According to r2SCAN meta-GGA, Y4AlTe in Pnma has a distance to the convex hull of 79 meV per atom, a cohesion energy of 4.37 eV/atom, a D(E$_{F}$) of 0.70 per eV per atom, a bare electronic specific heat coefficient γ of 9.84 mJ/(mol K²), a mass density of 4.83 g/cc and an E$_{form}$ (SOC) of -0.639 eV/atom. According to r2SCAN meta-GGA, B$_{2}$Ni$_{5}$Zn$_{2}$ in #64 has a distance to the convex hull of 48 meV per atom, a cohesion energy of 4.52 eV/atom, a D(E$_{F}$) of 0.37 per eV per atom, a bare electronic specific heat coefficient γ of 7.83 mJ/(mol K²) and a mass density of 8.12 g/cc. At the r2SCAN meta-GGA level, IrRh$_{2}$W in #38 shows a distance to the convex hull of 0.0 meV per atom, a cohesion energy of 6.81 eV/atom, a D(E$_{F}$) of 0.71 per eV per atom, a bare electronic specific heat coefficient γ of 6.64 mJ/(mol K²), a mass density of 17.04 g/cc and an E$_{form}$ (SOC) of -0.315 eV/atom. At the r2SCAN meta-GGA level, InLa$_{2}$Pd$_{2}$ in #65 shows a distance to the convex hull of 22 meV per atom, a cohesion energy of 4.57 eV/atom, a D(E$_{F}$) of 0.61 per eV per atom, a bare electronic specific heat coefficient γ of 7.15 mJ/(mol K²) and a mass density of 7.90 g/cc. According to r2SCAN meta-GGA, iron tetranitride (FeN$_{4}$) in #12 has a distance to the convex hull of 500 meV per atom, a cohesion energy of 4.33 eV/atom, a D(E$_{F}$) of 0.08 per eV per atom, a bare electronic specific heat coefficient γ of 0.95 mJ/(mol K²) and a mass density of 3.96 g/cc. At the r2SCAN meta-GGA level, Zr3TiMn8 in P1 shows a distance to the convex hull of 25 meV per atom, a cohesion energy of 4.10 eV/atom, a D(E$_{F}$) of 0.80 per eV per atom, a bare electronic specific heat coefficient γ of 22.8 mJ/(mol K²) and a mass density of 6.56 g/cc. According to r2SCAN+rVV10, BiCLa$_{3}$ in #65 has a distance to the convex hull of 17 meV per atom, a cohesion energy of 5.25 eV/atom, a D(E$_{F}$) of 0.68 per eV per atom, a bare electronic specific heat coefficient γ of 8.05 mJ/(mol K²), a mass density of 7.49 g/cc and an E$_{form}$ (SOC) of -0.645 eV/atom. According to r2SCAN meta-GGA, CMo$_{2}$Si$_{2}$Th in #123 has a distance to the convex hull of 0.0 meV per atom, a cohesion energy of 6.24 eV/atom, a D(E$_{F}$) of 0.41 per eV per atom, a bare electronic specific heat coefficient γ of 5.82 mJ/(mol K²), a mass density of 8.51 g/cc and an E$_{form}$ (SOC) of -0.545 eV/atom. According to r2SCAN meta-GGA, Nb$_{4}$Pt$_{2}$Rh$_{3}$ in #12 has a distance to the convex hull of 67 meV per atom, a cohesion energy of 6.48 eV/atom, a D(E$_{F}$) of 0.82 per eV per atom, a bare electronic specific heat coefficient γ of 17.46 mJ/(mol K²), a mass density of 12.57 g/cc and an E$_{form}$ (SOC) of -0.546 eV/atom. According to r2SCAN meta-GGA, Al$_{3}$MnRh$_{4}$ in #139 has a distance to the convex hull of 0.0 meV per atom, a cohesion energy of 5.50 eV/atom, a D(E$_{F}$) of 0.15 per eV per atom, a bare electronic specific heat coefficient γ of 2.88 mJ/(mol K²) and a mass density of 8.48 g/cc. According to r2SCAN meta-GGA, MnTiVW in #216 has a distance to the convex hull of 126 meV per atom, a cohesion energy of 5.15 eV/atom, a D(E$_{F}$) of 0.67 per eV per atom, a bare electronic specific heat coefficient γ of 6.32 mJ/(mol K²), a mass density of 10.02 g/cc and an E$_{form}$ (SOC) of -0.006 eV/atom. At the r2SCAN meta-GGA level, MnNa$_{3}$Pu$_{2}$S$_{6}$ in #12 shows a distance to the convex hull of 12 meV per atom, a cohesion energy of 4.22 eV/atom, a D(E$_{F}$) of 0.50 per eV per atom, a bare electronic specific heat coefficient γ of 14.2 mJ/(mol K²), a mass density of 5.01 g/cc and an E$_{form}$ (SOC) of -1.672 eV/atom. At the r2SCAN+rVV10 level, Hg$_{2}$S$_{6}$TaV$_{2}$ in #2 shows a distance to the convex hull of 74 meV per atom, a cohesion energy of 4.36 eV/atom, a D(E$_{F}$) of 0.33 per eV per atom, a bare electronic specific heat coefficient γ of 8.5 mJ/(mol K²), a mass density of 5.81 g/cc and an E$_{form}$ (SOC) of -0.881 eV/atom. At the r2SCAN meta-GGA level, NbRu$_{4}$Zr$_{3}$ in #47 shows a distance to the convex hull of 28 meV per atom, a cohesion energy of 6.68 eV/atom, a D(E$_{F}$) of 0.50 per eV per atom, a bare electronic specific heat coefficient γ of 9.36 mJ/(mol K²) and a mass density of 9.48 g/cc. According to r2SCAN meta-GGA, Al$_{12}$Ta in #204 has a distance to the convex hull of 72 meV per atom, a cohesion energy of 3.97 eV/atom, a D(E$_{F}$) of 0.56 per eV per atom, a bare electronic specific heat coefficient γ of 17.3 mJ/(mol K²), a mass density of 3.79 g/cc and an E$_{form}$ (SOC) of -0.042 eV/atom. At the r2SCAN meta-GGA level, Ag$_{3}$In$_{8}$Sr$_{3}$ in #71 shows a distance to the convex hull of 12 meV per atom, a cohesion energy of 2.79 eV/atom, a D(E$_{F}$) of 0.28 per eV per atom, a bare electronic specific heat coefficient γ of 9.2 mJ/(mol K²) and a mass density of 6.91 g/cc.